First-principles data

crystal & symmetry & case & method & calculated band-gap energy [eV] \\
\hline
ordered Sn0.4Ge0.6Se0.2Te0.8 & R3m & -2.4% biaxial strain in the (11-20) plane & rVV10 & 0.28 \\
ScPbKBr6 & P-31c & - & HSE06 & 4.30 \\